DFT (r2SCAN) gives UO3 (space group P6322) a density of 8.08 g/cm³ and a cohesive energy of 6.66 eV/atom. In experiments on UO3 (α, hexagonal, P-3m1), the density is 7.3 g/cm³.
DFT (PBEsol) predicts that BPS4 (space group I-4) has a long-wavelength refractive index (mean over directions) of 2.572 and a birefringence (extraordinary less ordinary index) of -0.018.
r2SCAN+rVV10 gives tetragonal Cu2LiP2 (space group I4/mmm) a formation energy of -0.38 eV per atom.
r2SCAN+rVV10 gives trigonal Br6Ca2Pb (space group P-31m) a volume of 33.4 Å³ per atom.
DFT (PBE) predicts that hexagonal AuInTb (space group P-62m) has a bulk modulus of 84 GPa.
DFT (r2SCAN) predicts that orthorhombic F4O4Si3 (space group P212121) has a density of 2.29 g/cm³, an energy above competing phases of 15 meV/atom and a cohesive energy of 5.81 eV/atom.
r2SCAN+rVV10 predicts that rhombohedral Br3CdK (space group R-3) has a net magnetic moment of 0.00 μB per atom.
hybrid DFT (HSE06) predicts that monoclinic LuO4Ta (space group P21) has a theoretical least direct gap of 4.93 eV.
time-dependent LDA predicts that LiBCl4 (space group I-4) has a main peak of electron energy loss by TDDFT of 21.5 eV.
DFT (LDA) predicts that half-Heusler HfPtGe (space group F-43m) has a bulk modulus of 175 GPa.
DFT (r2SCAN) predicts that orthorhombic B2BeFe2 (space group Cmmm) has a volume of 8.1 Å³ per atom.
DFT (r2SCAN) predicts that Rb2GeCl6 (space group P63mc) has a formation energy of -1.61 eV per atom.